r²SCAN run on Gd3AuO6 in P-1 finished: Curie Weiss temperature = -20 K